First-principles data

* C13H9F4I2NOS in P21: r2SCAN+rVV10 energy above the convex hull 360 meV/atom, cohesive energy (E_coh) 4.74 eV atom⁻¹, calculated density 2.33 g/cm^3, formation energy with SOC -0.276 eV atom⁻¹
* Cs2Cu3ThF12 in C2: r2SCAN+U energy above the convex hull 48 meV/atom, calculated density 5.04 g/cm^3, formation energy with SOC -2.846 eV atom⁻¹
* MgAlO(PO4) in P21/c: DFT (r2SCAN) energy above the convex hull 0.0 meV/atom, cohesive energy (E_coh) 5.81 eV atom⁻¹, calculated density 2.72 g/cm^3; vs experiment: MgAlO(PO4) (α, monoclinic): density = 2.708 g/cm³ (298 K, calculated from X-ray cell)
* strontium trisulfide in Aea2: r2SCAN+rVV10 energy above the convex hull 22 meV/atom, cohesive energy (E_coh) 4.02 eV atom⁻¹, calculated density 3.11 g/cm^3
* Cs2TiSe3 in C2/m: r2SCAN+rVV10 energy above the convex hull 24 meV/atom, cohesive energy (E_coh) 3.92 eV atom⁻¹, calculated density 4.03 g/cm^3
* Rb2Zn3(P2O7)2 in P21: DFT (r2SCAN) energy above the convex hull 0.0 meV/atom, cohesive energy (E_coh) 4.87 eV atom⁻¹, calculated density 3.44 g/cm^3
* ordered Zr0.5Ti0.5F3 in R-3m: r2SCAN+U energy above the convex hull 34 meV/atom, calculated density 2.98 g/cm^3
* K2CuBr2Cl2 in Fmmm: r2SCAN+U+rVV10 energy above the convex hull 18 meV/atom, calculated density 2.97 g/cm^3
* TmCdInCl6 in P-31c: r2SCAN+rVV10 (remark: 4f levels left out) energy above the convex hull 29 meV/atom, calculated density 3.80 g/cm^3
* BaThBr6 in Pmma: r2SCAN+rVV10 energy above the convex hull 45 meV/atom, cohesive energy (E_coh) 4.33 eV atom⁻¹, calculated density 5.68 g/cm^3, formation energy with SOC -2.145 eV atom⁻¹
* Tl3SrZn2F9 in P-3m1: DFT (r2SCAN) energy above the convex hull 32 meV/atom, cohesive energy (E_coh) 3.89 eV atom⁻¹, calculated density 6.91 g/cm^3, formation energy with SOC -2.596 eV atom⁻¹
* Rb3TbHo2O6 in C2/m: DFT (r2SCAN) (remark: 4f levels left out) energy above the convex hull 2 meV/atom, calculated density 6.86 g/cm^3
* Sr2PuHfO6 in C2/m: r2SCAN+U energy above the convex hull 40 meV/atom, calculated density 7.81 g/cm^3
* Sr4MgIn in C2/c: DFT (r2SCAN) energy above the convex hull 87 meV/atom, cohesive energy (E_coh) 2.05 eV atom⁻¹, calculated density 3.03 g/cm^3
* CsMnIn2Cl5 in I4/mcm: r2SCAN+U+rVV10 energy above the convex hull 53 meV/atom, calculated density 3.76 g/cm^3
* CsNaThTe3 in P21/m: r2SCAN+rVV10 energy above the convex hull 56 meV/atom, cohesive energy (E_coh) 3.98 eV atom⁻¹, calculated density 5.21 g/cm^3, formation energy with SOC -1.350 eV atom⁻¹
* Hg2Zn2O2(SO4)2·H2O in Pbcm: DFT (r2SCAN) energy above the convex hull 0.0 meV/atom, cohesive energy (E_coh) 3.69 eV atom⁻¹, calculated density 5.74 g/cm^3, formation energy with SOC -1.284 eV atom⁻¹
* KCuZrTe3 in P21/m: r2SCAN+rVV10 energy above the convex hull 0.0 meV/atom, cohesive energy (E_coh) 4.04 eV atom⁻¹, calculated density 5.39 g/cm^3, formation energy with SOC -0.937 eV atom⁻¹
* Ca5Ge2N6 in C2/c: DFT (r2SCAN) energy above the convex hull 14 meV/atom, cohesive energy (E_coh) 4.53 eV atom⁻¹, calculated density 3.65 g/cm^3
* La2MnZnAs2O2 in P-4m2: DFT (r2SCAN) energy above the convex hull 0.0 meV/atom, cohesive energy (E_coh) 5.14 eV atom⁻¹, calculated density 6.28 g/cm^3
* C14H14N4S2 in P21/c: r2SCAN+rVV10 energy above the convex hull 203 meV/atom, cohesive energy (E_coh) 4.89 eV atom⁻¹, calculated density 1.48 g/cm^3
* NaFe3Br9 in Cc: r2SCAN+U+rVV10 energy above the convex hull 97 meV/atom, calculated density 3.56 g/cm^3
* CuPtCl4 in C2/c: r2SCAN+rVV10 energy above the convex hull 60 meV/atom, cohesive energy (E_coh) 3.23 eV atom⁻¹, calculated density 4.79 g/cm^3, formation energy with SOC -0.644 eV atom⁻¹
* CaMgPBr in R-3m: r2SCAN+rVV10 energy above the convex hull 3 meV/atom, cohesive energy (E_coh) 3.84 eV atom⁻¹, calculated density 2.86 g/cm^3